Calculated properties

HSE06 hybrid DFT run on CoMn2Te4 in C2/m finished: computed band gap = 0.00 eV
HSE06 hybrid DFT run on ScSbS3 in P21/m finished: computed least direct gap = 1.78 eV
r²SCAN+rVV10 run on Cu2At3 in Imm2 finished: field gradient Vzz (Cu) = -1.05 ×10²¹ V/m², field gradient's asymmetry (Cu) = 0.05, quadrupole coupling size (Cu) = 5.58 MHz, highest NQR line (Cu) = 2.79 MHz
r²SCAN+SOC run on Ga4Zn3ScLa2 in C222, silver incorporated on the zinc sublattice (AgZn) (4-fold site), 1 in every 9 substituted finished: density of states within about 0.4 eV of the Fermi level = 0.414 states/eV per atom